compound, space group, functional, result
yttrium tantalum niobium oxide (Y2TaNbO8), "P1, No. 1", r2SCAN+rVV10, unit cell volume 141.2 Å³; number of formula units Z 1
Rb6Te2SeS, P3, r2SCAN+SOC, unit cell volume 416.9 Å³; number of formula units Z 1
BSi2P, I-42d, WC, cell volume V 242.4 Å³; number of atoms in the cell 16
Mn3Te4, R-3m, rev-vdW-DF2, "volume of the unit cell (hexagonal axes, Z = 3) 470.7 Å³"
Cs-Na-Bi compound CsNa2Bi, "Pmmn, No. 59", DFT-PBEsol, volume of the conventional unit cell (8 atoms) 319.3 Å³
scandium hafnium zirconium nitride (ScHfZr2N), "Cmc2_1, No. 36", DFT-PBEsol, volume of the unit cell 368.3 Å³; number of formula units Z 4
CoNiAuCuN, "Pmmm, No. 47", DFT-r2SCAN, unit cell volume 57.11 Å³; number of atoms in the cell 5
Ag-Al compound Ag2Al, "I4/mmm, No. 139", DFT (LDA), cell volume V (6 atoms) 93.15 Å³